DFT results

When rhombohedral CoIrF6 (R-3, no. 148) (at 3 GPa) is calculated with PBEsol, the lowest optical phonon at the zone centre (negative if imaginary) is 155.9 cm⁻¹.
When triclinic Au2Hg2Sc2TeS5 (P1, no. 1) is calculated with r²SCAN, the lowest optical phonon at the zone centre (negative if imaginary) is 17.21 cm⁻¹.
We ran r²SCAN on chalcopyrite copper indium diselenide (I-42d, no. 122) and found that its lowest optical phonon at the zone centre (negative if imaginary) is 57.93 cm⁻¹, its mean lattice thermal conductivity at 300 K is 7.418 W/(m K), its lattice thermal conductivity across the c axis at 300 K is 7.465 W/(m K) and its mean lattice thermal conductivity at 300 K with a single isotope of each element is 7.457 W/(m K). Measurements on it find a thermal conductivity of 3.7 W/(m K) (298 K) and a thermal conductivity of 0.09 W/(cm K), or 9 W/(m K) (chalcopyrite).
When orthorhombic NbPSe (Immm, no. 71) is calculated with optB88-vdW, the lowest optical phonon at the zone centre (negative if imaginary) is 136.3 cm⁻¹.
When ZrSnSe3Te (P3m1) is calculated with rVV10, the lowest optical phonon at the zone centre (negative if imaginary) is 18.75 cm⁻¹.
We ran r²SCAN on rhombohedral CsK2BiF6 (R3, no. 146) and found that its lowest optical phonon at the zone centre (negative if imaginary) is 56.69 cm⁻¹, its mean electronic relative permittivity is 2.157, its long-wavelength refractive index (mean over directions) is 1.469 and its birefringence (extraordinary less ordinary index) is -0.020.
When orthorhombic TiSnS2Se2 (Imm2, no. 44) is calculated with PBEsol, the lowest optical phonon at the zone centre (negative if imaginary) is 39.80 cm⁻¹.
We ran r²SCAN on LiScAlBiO6 (R3) and found that its lowest optical phonon at the zone centre (negative if imaginary) is 172.9 cm⁻¹, its mean electronic relative permittivity is 4.597 and its long-wavelength refractive index (mean over directions) is 2.144.
We ran PET-MAD-S 1.6 (machine-learned potential) on tetragonal BaAg2Br8 (I422, no. 97) (+1% uniaxial strain along [110]) (remark: doubtful: it relaxed to a cell whose proportions differ from the given one's by over 8%) and found that its lowest optical phonon at the zone centre (negative if imaginary) is 21.39 cm⁻¹.
When tetragonal ZrTiPd (P4/nmm, no. 129) is calculated with optPBE-vdW, the lowest optical phonon at the zone centre (negative if imaginary) is 83.72 cm⁻¹.
We ran PBEsol on orthorhombic W2Mo (Cmcm, no. 63) and found that its lowest optical phonon at the zone centre (negative if imaginary) is 120.7 cm⁻¹.
We ran PBEsol on hexagonal Ti4InMgC2 (P-6m2, no. 187) and found that its lowest optical phonon at the zone centre (negative if imaginary) is 63.50 cm⁻¹, its resistivity from phonons at 300 K (in the basal plane) is 13.52 μΩ cm, its resistivity from phonons at 300 K (along c) is 116.4 μΩ cm, its electron-phonon coupling constant λ is 0.186 and its electrons' mean free path at 300 K is 9.811 nm.
When tetragonal In2PdNi (P4/mmm, no. 123) is calculated with HSEsol, the lowest optical phonon at the zone centre (negative if imaginary) is 58.78 cm⁻¹.
We ran PBEsol on tetragonal Sr2AlO4 (I4/mmm, no. 139) and found that its lowest optical phonon at the zone centre (negative if imaginary) is 123.3 cm⁻¹.
We ran r²SCAN on MgHg4Se5 (R3m) (on the lattice of MgCd4Se5) and found that its lowest optical phonon at the zone centre (negative if imaginary) is 16.27 cm⁻¹.
We ran HSE06 on tetragonal Y3Ru2In (P4/mmm, no. 123) (+2% biaxial strain in the (110) plane, other dimensions held) and found that its lowest optical phonon at the zone centre (negative if imaginary) is 62.46 cm⁻¹.